Simulation summary

[r2SCAN+rVV10 with dielectric-dependent hybrid r2SCAN band edges] I-42d AgAlS2(110) on Fd-3m Si(110), fit 2 (remark: this method missed its lab check): valence offset (film less substrate) = -1.95 eV, conduction offset (film less substrate) = 0.74 eV
[r2SCAN+rVV10] Ba3PbI2 in C2/c, no. 15: states at Fermi level with spin-orbit coupling = 0.15 per eV per atom
[DFT (r2SCAN)] Co4AlSe8 in F-43m, no. 216: reflectance (450 nm) = 32 %, reflectance (550 nm) = 40 %, reflectance (633 nm) = 42 %, reflectance (650 nm) = 41 %
[DFT (r2SCAN)] RhZn6 in Cmmm, no. 65: resistivity times mean free path along worst axis = 13.9 ×10⁻¹⁶ Ω m²
[DFT (r2SCAN)] Ti5Pd4Pt in P4/mmm: log moment slope with log volume = 0.94, hydrostatic bulk modulus = 172 GPa
[DFT (r2SCAN)] MnPd3Au in C2/c, no. 15: elastic constant (C11) = 248 GPa, elastic constant (C12) = 126 GPa, elastic constant (C13) = 108 GPa, elastic constant (C22) = 242 GPa, elastic constant (C23) = 113 GPa, elastic constant (C33) = 257 GPa
[hybrid DFT (HSE06)] Cs6BiSbS6 in R3m, no. 160: mean electron mass = 0.79 electron masses
[DFT (r2SCAN)] TlHgGaF6 in P312, no. 149: mean Bader basin volume (Tl) = 32.0 Å³, mean Bader basin volume (Hg) = 19.6 Å³, mean Bader basin volume (Ga) = 6.5 Å³, mean Bader basin volume (F) = 15.9 Å³
[r2SCAN+rVV10] Ag2SiSeS2 in Cmc21, no. 36: volume = 22 Å³ per atom
[DFT (r2SCAN)] Cs3Ba2PuO6 in C2/m, no. 12: hole mass (along b) = 8.1 m_e, hole mass (at 5° from [10−1]) = 18 m_e, hole mass (at 9° from [101]) = 28 m_e
[DFT (r2SCAN)] SrCaPd2Ga2 in P-3m1, no. 164: electrons per atom (filled shells, Pd 4d) = 9.4, band centre from the Fermi level (filled shells, Pd 4d) = -3.19 eV, electrons per atom (filled shells, Ga 4s) = 1.5, band centre from the Fermi level (filled shells, Ga 4s) = -6.30 eV, electrons per atom (filled shells, Ga 4p) = 2.4, band centre from the Fermi level (filled shells, Ga 4p) = -2.19 eV
[hybrid DFT (HSE06)] MgS2O6F2 in P-3, no. 147: electronic permittivity = 2.11, refractive index = 1.45, birefringence = 0.045, reflectance below the gap = 0.034, electronic polarisability = 9.23 Å³ per formula unit
[hybrid DFT (HSE06)] FrMnF3 in Pm-3m, no. 221, Cr_Mn, on 1 of 6 sublattice sites: computed widest gap near the Fermi level = 4.244 eV, computed gap between filled and empty levels = 4.244 eV, net spin moment of the cell = 1 μB, largest spin moment on one atom = 4.429 μB
[DFT (r2SCAN)] AlVO4 in P-1, no. 2, T = 300 K: median free path (heat carriers) = 70 nm, median speed (heat carriers) = 3.9 km/s, median lifetime (heat carriers) = 16 ps
[DFT (r2SCAN)] RaWO4 in I41/a, no. 88: energy above hull = 0.0 meV/atom, cohesive energy = 6.29 eV/atom, density = 7.29 g/cm³, formation energy with spin-orbit coupling = -2.815 eV/atom
[DFT (r2SCAN)] SrCu2Al5 in Immm, no. 71: bulk modulus = 82 GPa
[vdW-DF-cx] HfSnPtSe3S3 in P1, no. 1 (remark: doubtful: it includes the strain energy of another functional's geometry): energy of formation = -0.7 eV per atom
[DFT (r2SCAN)] Mg3Pt3Ga2 in P63/mcm: width of hyperbolic range = 0.00 eV, mean interband ε2 from 800 to 2500 nm = 59
[DFT (r2SCAN)] Zr4C3N in Pm-3m, no. 221: unscreened plasma energy of free electrons = 4.69 eV, lowest plasmon = 15.81 eV, sunlight absorbed by an opaque piece = 55 %, daylight through a 10 nm film = 42 %, mean interband ε2 from 800 to 2500 nm = 14
[DFT (PBEsol)] La2Ni8AlSi in Immm: elastic Debye temperature = 379.3 K
[hybrid DFT (HSE06)] MgSiSb2 in I-42d: computed band gap = 1.4 eV
[DFT (r2SCAN)] Cd2Ta2O7 in Fd-3m, no. 227: rms displacement along one axis at 298 K (Cd) = 0.110 Å, rms displacement along one axis at 298 K (Ta) = 0.068 Å, rms displacement along one axis at 298 K (O) = 0.093 Å
[r2SCAN+U] BiUTiO6 in P-31c: other spins edge below the valence band top = 0.41 eV, other spins edge above the conduction band bottom = 0.13 eV
[r2SCAN+SOC] CdIn4As4Se in R3m, no. 160 (remark: The undoped crystal's own electrons and holes change the coefficient by 10 μV/K or more up to 10¹⁸ per cm³ at 300 K, up to 10¹⁹ at 600 K and up to 10²⁰ at 900 K, and the second set's often at heavier doping and lower temperature too. Those values, of which some even have their sign reversed, hang on the gap, and on giving electrons and holes the same relaxation time. r2SCAN usually makes a gap too narrow. HSE06 gives these bands a gap of 0.35 eV): undoped conductivity over relaxation time (300 K) = 0.17 ×10¹⁸ per Ω m s, undoped conductivity over relaxation time (600 K) = 0.69 ×10¹⁸ per Ω m s, undoped conductivity over relaxation time (900 K) = 1.5 ×10¹⁸ per Ω m s